formula; space group; theory; result
CuNpBr6; C2; r2SCAN+U+rVV10; "electric field gradient Vzz at Cu -10.3 ×10²¹ V/m²; electric field gradient asymmetry η at the copper nucleus 0.29; magnitude of CQ(Cu) 54.6 MHz; highest Cu NQR frequency 27.7 MHz"
BaV2O6; P21/c; DFT-r2SCAN; "electric field gradient Vzz at Ba 17.5 ×10²¹ V/m²; electric field gradient asymmetry η at the barium nucleus 0.74; magnitude of CQ(Ba) 99.8 MHz; highest Ba NQR frequency 54.2 MHz; electric field gradient Vzz at V 4.28 ×10²¹ V/m²; electric field gradient asymmetry η at the vanadium nucleus 0.30"
AgPSe4; C2/c; r2SCAN+rVV10; "electric field gradient Vzz at Ag 8.72 ×10²¹ V/m²; electric field gradient asymmetry η at the silver nucleus 0.40; electric field gradient Vzz at P -4.62 ×10²¹ V/m²; electric field gradient asymmetry η at the phosphorus nucleus 0.58"
Ca3Ni2; Cmmm; DFT-r2SCAN; "electric field gradient Vzz at Ni 1.22 ×10²¹ V/m²; electric field gradient asymmetry η at the nickel nucleus 0.48; magnitude of CQ(Ni) 4.78 MHz; highest Ni NQR frequency 2.48 MHz"